Simulation summary

We ran DFT (PBEsol) on Ta₂NbC₃ in #190 and found that its cell volume V (12 atoms) is 142.9 Å³.
When Ho₃Pd₂Ga₉ in #71 is calculated with DFT (r2SCAN), the unit-cell volume (Z = 2) is 495.9 Å³ and the volume per atom is 17.71 Å³.
When K₂Ni₂CoF₉ in #156 is calculated with DFT (r2SCAN), the volume of the conventional unit cell (Z = 1) is 178.4 Å³.
When Sc₃ZnIn₃ in #12 is calculated with DFT (r2SCAN), the volume of the unit cell (Z = 4) is 628.6 Å³.
When rutile PbO₂ is calculated with DFT (r2SCAN), the cell volume is 84.96 Å³ and the number of formula units Z is 2.
We ran DFT (PBEsol) on NaLaAuAs in F-43m and found that its unit cell volume (Z = 4) is 371.7 Å³.
We ran DFT (r2SCAN) on ScHfCN in #160 and found that its conventional cell volume (hexagonal axes) is 145.0 Å³ and its number of formula units Z is 3.
When In₄GaAs₂P₃ in #119 is calculated with DFT (PBEsol), the cell volume is 515.3 Å³ and the number of formula units Z is 2.